DFT-PBEsol run on Cd2SnGeAs4 (Ama2, No. 40) finished: E_f = -0.01 eV atom⁻¹
r²SCAN + SOC run on PbGaIO6 (P312, No. 149) finished: VB spin splitting = 2 meV, spin splitting of the conduction band = 8 meV, spin-splitting parameter α of the conduction band = 0.28 eV Å
DFT-HSE06 run on CdZnS2 (Pna21, No. 33), S_Zn finished: charge-state transition level (+/2+) referenced to the VBM = 0.25 eV, charge-state transition level (+/2+) under the CBM = 2.44 eV, charge-state transition level (0/+) referenced to the VBM = 0.73 eV, charge-state transition level (0/+) under the CBM = 1.96 eV, charge-state transition level (-/0) referenced to the VBM = 1.99 eV, charge-state transition level (-/0) under the CBM = 0.70 eV
DFT-r2SCAN run on Ba4Ti2IrO10 (Cmce, No. 64) finished: max. atomic-sphere spin moment ms = 0.45 μ_B, altermagnetic stabilisation energy, min E_other − min EAM = -1.8 meV per magnetic atom
r²SCAN+rVV10 run on C4H22Cl3NdO10 (P-1) finished: ⟨q_Bader⟩(Nd) = 2.36 e, ⟨q_Bader⟩(H) = 0.47 e, ⟨q_Bader⟩(C) = 0.48 e, ⟨q_Bader⟩(O) = -1.24 e, ⟨q_Bader⟩(Cl) = -0.74 e
DFT-r2SCAN run on Zr2Co3Sn2 (R3m) (remark: metallic, and in good metals electrons carry most of the heat) finished: B/G = 1.79, vl = 5.28 km/s, transverse wave speed cT = 2.99 km/s, vm = 3.33 km/s, Debye temperature = 386 K, κph,min = 0.95 W/m·K
DFT-r2SCAN run on gamma-C2S finished: electron occupation of the 3p subshell per silicon atom = 0.9, Si 3p-band center vs. VBM (occupied states) = -3.36 eV, electron occupation of the 2p subshell per oxygen atom = 5.3, O 2p-band center vs. VBM (occupied states) = -1.79 eV
r²SCAN+rVV10 run on trigonal NiTe2(0001) covered by hexagonal Hf(0001) finished: W_sep = 2.52 J/m2, shortest interatomic distance across the interface = 2.78 Å, ΔΦ (Hf relative to NiTe2) = -0.09 eV
r²SCAN+rVV10 run on C19H16FN3O (P-1, No. 2) finished: electron occupation of the 2p subshell per carbon atom = 2.8, C 2p-band center vs. VBM (occupied states) = -4.70 eV, electron occupation of the 1s subshell per hydrogen atom = 0.7, H 1s-band center vs. VBM (occupied states) = -5.32 eV, electron occupation of the 2p subshell per oxygen atom = 4.6, O 2p-band center vs. VBM (occupied states) = -2.77 eV
DFT-r2SCAN run on NiGeSe (Pca21, No. 29) finished: principal component of the electric field gradient at the nickel site = -2.02 ×10²¹ V/m², EFG asymmetry (Ni) = 0.35, Ni quadrupolar coupling constant CQ (absolute value) = 7.89 MHz, highest ν_NQR(Ni) = 4.03 MHz, principal component of the electric field gradient at the germanium site = 10.3 ×10²¹ V/m², EFG asymmetry (Ge) = 0.16
r²SCAN+rVV10 with HSE06 band edges run on rhombohedral BaTiO3(11-20)/cubic TiNiSn(110) heterointerface finished: Ev(BaTiO3) - Ev(TiNiSn) = -3.44 eV, Ec(BaTiO3) - Ec(TiNiSn) = -0.36 eV
PBEsol+SOC run on CsKReBr6 (F-43m, No. 216) (remark: not the ground state) finished: direction-averaged hole mass mh (harmonic mean) = 2.728 m0, largest single-site spin moment (m_max) = 2.162 μ_B, largest single-atom μ_orb (magnitude) = 0.022 μ_B
DFT-r2SCAN run on alpha-germanium monotelluride, -0.8% biaxial strain in the (10-10) plane (remark: without LO-TO splitting) finished: maximum zone-center phonon frequency (no LO-TO splitting) = 155 1/cm; vs measured: unstrained GeTe (rhombohedral, R3m): highest zone-centre phonon = 122 cm⁻¹ (A1 mode, Raman)
r²SCAN+rVV10 run on Y4GeSbSe2 (P2/m, No. 10) finished: ρλ product along the least favorable axis = 28.6 ×10⁻¹⁶ Ω m²
DFT-r2SCAN run on copper zinc tin sulfide (Pc, No. 7) finished: phonon thermal conductivity κph in the direction where it is highest, from the Boltzmann equation with r2SCAN at 300 K = 9.10 W/m·K
r²SCAN+rVV10 run on Y6CoTe2 (Amm2, No. 38) finished: modulus of rigidity (G) = 35.1 GPa, Young modulus = 87.9 GPa, Poisson's ratio ν = 0.25, density = 5.89 g/cm^3, modulus of hydrostatic compression = 59.3 GPa, universal elastic anisotropy index = 0.60
DFT-r2SCAN run on Ba3Pd7Ag2 (R-3m, No. 166) finished: Ba-5d N(EF) per eV per Ba atom = 0.16, Pd-4d N(EF) per eV per Pd atom = 0.12, Ag-4d N(EF) per eV per Ag atom = 0.018
PBEsol+DMFT run on Cu4CoSn2S7 (C2) (remark: not the ground state) finished: theoretical band gap = 0.49 eV
r²SCAN+rVV10 run on NaInSn2I6 (R3) finished: electron occupation of the 5s subshell per indium atom = 2.0, In 5s-band center vs. VBM (occupied states) = -3.10 eV, electron occupation of the 5p subshell per indium atom = 1.0, electron occupation of the 5s subshell per tin atom = 1.9, Sn 5s-band center vs. VBM (occupied states) = -6.09 eV, electron occupation of the 5p subshell per tin atom = 1.7
r²SCAN+rVV10 run on C32H26Mn2N4O10 (P-1) finished: electron occupation of the 2p subshell per nitrogen atom = 3.3, N 2p-band center vs. VBM (occupied states) = -5.59 eV, electron occupation of the 1s subshell per hydrogen atom = 0.6, H 1s-band center vs. VBM (occupied states) = -7.03 eV, electron occupation of the 3d subshell per manganese atom = 5.2, Mn 3d-band center vs. VBM (occupied states) = -1.97 eV
PBEsol+DMFT at 600 K with J = 0.4 eV and a fixed double counting run on Fe3GaGe2 (P6/mmm, No. 191), j: 0.4, double counting: fixed, bands: pbesol, kelvin: 600 finished: magnetic-ion share of the DMFT DOS at the gap edge where that share is smaller (0 if gapless or if a wide band sets the gap) = 0.00 %
optB88-vdW run on LiTaTe2 (P63/mmc, No. 194) finished: atomic volume = 23.2 Å3/atom
DFT-r2SCAN run on LiTl2Np3O12 (R-3m, No. 166) finished: principal component of the electric field gradient at the neptunium site = 122 ×10²¹ V/m², EFG asymmetry (Np) = 0.30
HSE06 + SOC run on triarsenic acid (P-1, No. 2), electrons finished: 900 K Seebeck coefficient when doped to 1e+18 carriers per cubic centimeter = -557 μV K⁻¹, 900 K Seebeck coefficient when doped to 1e+19 carriers per cubic centimeter = -360 μV K⁻¹, 900 K Seebeck coefficient when doped to 1e+20 carriers per cubic centimeter = -175 μV K⁻¹